PET-OMat-S (machine-learned potential) predicts that SnInCu2Sb2 (space group R3m, rhombohedral) (remark: doubtful: it relaxed to a cell whose proportions differ from the given one's by over 8%) has a formation energy per atom of 0.0 eV atom⁻¹. r2SCAN+rVV10 with HSE06 band edges predicts that the point defect Ga_Be in SiS2-type BeCl2 has a ZPL position for electron capture by a center of charge +1 of 4.17 eV, a lattice relaxation energy for electron capture by the +1 charge state of 1.62 eV, a mean phonon energy of the q → q − 1 electron-capture transition with q = +1 of 38 meV, a lower bound to the Huang-Rhys S factor for electron capture at a centre in charge state +1 of 42.6, a classical barrier for nonradiative electron capture in the +1 charge state of 1.01 eV and a PL peak position for radiative electron capture by the +1 charge state of 2.55 eV. r2SCAN shifted to the HSE06 gap gives GaSO4F (space group P-1, triclinic) a n(0) of 1.62, an electronic part of the relative permittivity (εel) of 2.61, an index of refraction at 589 nm of 1.63, a long-wavelength refractive-index anisotropy of 0.017, a birefringence at a wavelength of 589 nm of 0.019 and a reciprocal dispersive power of 81. r2SCAN predicts that PuCdBa2O6 (space group P2_1/c, monoclinic) has a formation energy per atom of -2.7 eV atom⁻¹. optB86b-vdW gives ordered ZnGa0.5Al1.5 (space group P6_3/mmc, hexagonal) a formation energy per atom of 0.0 eV atom⁻¹. r2SCAN predicts that Pd2LiNaF6 (space group R3, rhombohedral) has a V/N of 13 Å³/atom. r2SCAN predicts that In2Pd8Fe (space group Immm, orthorhombic) has a plasma energy ħω_p of 3.75 eV, a square root of the mean-square Fermi velocity of 3.92 ×10⁵ m/s, an interconnect figure of merit ρλ of 15.6 ×10⁻¹⁶ Ω m², a minimum plasma frequency of 3.24 eV, a largest principal plasma frequency of 4.09 eV and a figure of merit ρλ along the optimal transport axis of 14.2 ×10⁻¹⁶ Ω m². r2SCAN gives the (01-12) face of MoMg3O6 (space group R-3, rhombohedral) a surface ionisation energy I at the semilocal level of 6.18 eV and a depth of the conduction band minimum below the vacuum level in semilocal DFT of 3.37 eV. optB88-vdW predicts that the point defect Au_In in InNb3 (space group Pm-3n, cubic) (doped with 25% gold) has a DOS within ~0.4 eV of EF of 1.271 states/eV per atom. HSE06 gives the (11-20) face of Zn3CdSe2Te2 (space group P3m1, trigonal) (10.5 Å thick film) an E_surf of 0.1 J/m². rev-vdW-DF2 predicts that SnGeSTe (space group Pm, monoclinic) (under uniaxial strain of +3% in the [010] direction) has a me* of 0.23 m₀. r2SCAN gives NaAgO (space group I4/mmm) an electron effective mass mn* (density of states) of 0.66 m₀, an effective DOS Nc (T = 300 K) of 1.4e+19 cm^-3, a ΔE to next CB of 1.40 eV, an effective mass (holes) of 4.6 m₀, a hole DOS effective mass of 4.1 m₀ and a Nv at 300 K of 2.1e+20 cm^-3. r2SCAN+rVV10 gives TaInBa2S6 (space group P2_1/c, monoclinic) a hull distance of 69 meV atom⁻¹, an atomization energy per atom of 4.98 eV atom⁻¹, a D_calc of 5.24 g/cm^3 and a spin-orbit-corrected formation energy per atom of -1.588 eV atom⁻¹. r2SCAN gives Lu2SrO4 (space group Cmcm, orthorhombic) a hull distance of 33 meV atom⁻¹, an atomization energy per atom of 6.72 eV atom⁻¹ and a D_calc of 8.45 g/cm^3. r2SCAN gives monoclinic B2S3 (space group P2_1/c, monoclinic) a formation energy per atom of -0.5 eV atom⁻¹. When it is measured, the formation enthalpy is -60.3 kcal/mol (298.15 K, crystalline). r2SCAN gives Zn2Au2Mg3P4 (space group P-3m1, trigonal) an intensity reflection coefficient at 450 nm of 43 %, an intensity reflection coefficient at 550 nm of 40 %, an intensity reflection coefficient at 633 nm of 40 % and an intensity reflection coefficient at 650 nm of 39 %. PBE0 predicts that SrB6 (space group Pm-3m, cubic) has a unit cell dimension a of 4.182 Å. As measured, it has a = 4.19 Å (cubic hexaboride). TASK gives La substituting for Ba (11-fold site) in Ba2InTe4 (space group P21/m) (1 in 8) (remark: doubtful) a DOS within ~0.4 eV of EF of 0.116 states/eV per atom. r2SCAN+U predicts that CoSnB2O6 (space group R-3, rhombohedral) (T/K = 300) has a grain-interior phonon thermal conductivity parallel to a at 100 nm grain size of 9.9 W/mK, a b-axis κph within one 100 nm crystallite of 9.9 W/mK and an intragrain lattice thermal conductivity along c for a grain size of 100 nm of 6.7 W/mK. r2SCAN+U predicts that Na2YVF8 (space group Cmmm) has a total magnetic moment per atom of 0.2 μB/atom. r2SCAN predicts that AlW4Ti5 (space group P4/mmm, tetragonal) has a single-crystal elastic constant C33 of 231.9 GPa, a single-crystal elastic constant C44 of 46.76 GPa, a νH of 0.371, an isotropic aggregate VP of 4.796 km/s, an aggregate shear-wave velocity VS of 2.171 km/s and an elastic-constant Debye temperature TD of 289.5 K. r2SCAN gives Ga4IrRh2La (space group R-3m, rhombohedral) an interband ε2 at 0.5 eV of 25, an interband ε2 at 0.75 eV of 23, an interband ε2 at 1 eV of 35, an interband ε2 at 1.25 eV of 24, an interband ε2 at 1.5 eV of 18 and an interband ε2 at 2 eV of 14. HSE06 with spin–orbit coupling gives n-type conduction in VSc3O7 (space group C222_1, orthorhombic) a S at carrier concentration 1e+18 cm⁻³ and T = 300 K of -610 μV K⁻¹, a S at carrier concentration 1e+19 cm⁻³ and T = 300 K of -413 μV K⁻¹, a S at carrier concentration 1e+20 cm⁻³ and T = 300 K of -228 μV K⁻¹ and a S at carrier concentration 1e+21 cm⁻³ and T = 300 K of -89 μV K⁻¹. r2SCAN predicts that YPO4 (space group Cmcm) has a D_calc of 3.81 g/cm^3, a decomposition energy ΔEd (compound minus competing phases) of 102 meV atom⁻¹ and an atomization energy per atom of 6.34 eV atom⁻¹. As measured, YPO4 (xenotime (zircon type), I41/amd) has a density of 4.307 g/cm³ (299 K, X-ray density, X-ray diffraction). r2SCAN with spin–orbit coupling gives NbYON2 (space group P1, triclinic) a spin-orbit-induced spin splitting in the valence band of 0.00 meV and a conduction-band spin splitting of 0.00 meV. r2SCAN gives Mn2SrP2 (space group I4/mmm, tetragonal) (T/K = 600) a cubic-to-harmonic force ratio in percent at classical thermal displacements of 28, a 100 × τ_4ph⁻¹/τ_total⁻¹ for heat-carrying modes of 23 and a percentage of κ_lat carried by phonon coherences of 6. HSE06 predicts that AuPdTi4 (space group P4/mmm, tetragonal) has a DOS within ~0.4 eV of EF of 0.460 states/eV per atom. r2SCAN+rVV10 shifted to the HSE06 gap gives InSrBr2Cl (space group P2_1/m, monoclinic) a principal refractive index at 589 nm (axis inclined 17° to c) of 2.03, a real part of the refractive index for E ∥ b at 589 nm of 2.04 and an index of refraction at 14° to the a-axis for a wavelength of 589 nm of 2.07. HSE06 with spin–orbit coupling gives electrons in Zn2SnSiN4 (space group I-4) a S at carrier concentration 1e+18 cm⁻³ and T = 300 K of -309 μV K⁻¹, a S at carrier concentration 1e+19 cm⁻³ and T = 300 K of -132 μV K⁻¹ and a S at carrier concentration 1e+20 cm⁻³ and T = 300 K of -36 μV K⁻¹. r2SCAN+D3(BJ) predicts that Al2Se2Te (space group I4_1md, tetragonal) (remark: doubtful: it includes the strain energy of another functional's geometry) has a formation energy per atom of -0.8 eV atom⁻¹. PBEsol gives Au2TlKTe2 (space group C2/m, monoclinic) a DOS within ~0.4 eV of EF of 0.063 states/eV per atom. r2SCAN+rVV10 predicts that Li6I5Br (space group C2/m, monoclinic) has a hull distance of 9 meV atom⁻¹, an atomization energy per atom of 2.96 eV atom⁻¹, a D_calc of 4.10 g/cm^3 and a spin-orbit-corrected formation energy per atom of -1.405 eV atom⁻¹.